Calculated properties

Compound, Space group, System, Functional, Remark, Result
Sr2MgMoO6, "I4/m, #87", p-type transport, HSE06 + SOC, -, maximum power factor divided by relaxation time at 300 K 29 ×10¹⁰ W/(m K² s); maximum power factor divided by relaxation time at 600 K 56 ×10¹⁰ W/(m K² s); maximum power factor divided by relaxation time at 900 K 68 ×10¹⁰ W/(m K² s)
Zn2Sn2Sb3P, "C2, #5", free carriers (electrons), r2SCAN + SOC, "The undoped crystal's own electrons and holes change the coefficient by 10 μV/K or more up to 10¹⁹ per cm³ at 600 K and up to 10¹⁹ at 900 K, and the second set's often at heavier doping and lower temperature too. Those values hang on the gap, and on giving electrons and holes the same relaxation time. r2SCAN usually makes a gap too narrow. HSE06 gives these bands a gap of 0.55 eV", "(PF/τ)_max (300 K, abs(S) ≥ 100 μV/K) 4.4 ×10¹⁰ W/(m K² s); (PF/τ)_max (600 K, abs(S) ≥ 100 μV/K) 23 ×10¹⁰ W/(m K² s)"